First-principles data

According to HSE06, Be substituting for Sb (site 2 of 3) in SbTe in P-3m1 (1 in 18) has a calculated maximum gap around the Fermi energy of 0.230 eV and a calculated HOMO-LUMO energy gap ΔE<sub>HL</sub> of 0.000 eV.
According to r2SCAN, Ca4GeN4 in P-1 has a first-neighbor distance r(Ge–N) of 1.89 Å and a first-neighbor distance r(Ca–N) of 2.34 Å.
At the r2SCAN level, CaNb<sub>2</sub>O<sub>6</sub> in #12 (at 300 K) shows a median phonon MFP for thermal transport of 24 nm, a median group velocity of heat-carrying phonons of 3.2 km/s and a median phonon lifetime (heat-carrying modes) of 7.2 ps.
At the r2SCAN level, Pt<sub>2</sub>GeSi<sub>2</sub> in #11 shows a mean atomic volume of 17.1 Å3/atom.
According to r2SCAN, Sr2ScNbO6 in C2/m has an electron Fröhlich parameter α<sub>e</sub> of 2.59, a binding energy of the electron polaron of 205 meV, an electron-polaron mass m<sub>pol</sub> of 1.4 m_0 and an average energy of the polar longitudinal-optic modes of 76 meV.
At the r2SCAN level, CuGa in #191 (remark: metallic, and in good metals electrons carry most of the heat) shows a B/G of 2.18, a longitudinal acoustic velocity of 4.87 km/s, a transverse speed of sound of 2.60 km/s, a mean acoustic wave velocity of 2.91 km/s, a Debye temperature of 350 K and a minimum lattice thermal conductivity of 0.92 W/m·K.
According to HSE06, HfPtAu<sub>2</sub> in #123 has a density of electronic states g(E) within roughly 0.2 eV on either side of the Fermi level of 0.681 states/eV per atom, a mean Fermi velocity ⟨v<sub>F</sub>⟩ of 4.155 10⁵ m/s, a polycrystalline shear modulus in the Voigt-Reuss-Hill approximation of 5.79 GPa, a VRH-averaged elastic modulus E of 17.19 GPa, an elastic modulus C<sub>11</sub> of 197.5 GPa and an elastic modulus C<sub>12</sub> of 188.3 GPa.
At the r2SCAN level, Pd<sub>4</sub>Ag<sub>4</sub>Au in #139 shows an ε<sub>2</sub>^inter(3 eV) of 9.9 and an ε<sub>2</sub>^inter(5 eV) of 4.7.